{"formula": "InAg₂Mg", "sg": "P6₃/mmc", "xc": "DFT (r2SCAN)", "real part ε_1 of the complex permittivity for 633 nm light": -12, "imaginary part of the dielectric function at 633 nm": 29}
{"formula": "ZnAg₂Ca₃", "sg": "Cmmm", "xc": "DFT (r2SCAN)", "real part ε_1 of the complex permittivity for 633 nm light": -4.7, "imaginary part of the dielectric function at 633 nm": 6.7}
{"formula": "IrKP", "sg": "P4/nmm", "xc": "r²SCAN+rVV10", "real part ε_1 of the complex permittivity for 633 nm light": 3.0, "imaginary part of the dielectric function at 633 nm": 4.4}
{"formula": "Ga₄Au₃CuLa₂", "sg": "P4̄m2", "xc": "DFT (r2SCAN)", "real part ε_1 of the complex permittivity for 633 nm light": -5.0, "imaginary part of the dielectric function at 633 nm": 18}
{"formula": "Au₄Cu₂Y", "sg": "I4/mmm", "xc": "DFT (r2SCAN)", "real part ε_1 of the complex permittivity for 633 nm light": -9.6, "imaginary part of the dielectric function at 633 nm": 14}
{"formula": "Ca₂C₂H", "sg": "C2/c", "xc": "DFT (r2SCAN)", "real part ε_1 of the complex permittivity for 633 nm light": 1.8, "imaginary part of the dielectric function at 633 nm": 2.2}
{"formula": "InMg₂Sb₂", "sg": "P3̄m1", "xc": "r²SCAN+rVV10", "real part ε_1 of the complex permittivity for 633 nm light": 14, "imaginary part of the dielectric function at 633 nm": 11}
{"formula": "Pt2Au2Zn3", "sg": "C2/m", "xc": "DFT (r2SCAN)", "real part ε_1 of the complex permittivity for 633 nm light": -6.4, "imaginary part of the dielectric function at 633 nm": 15}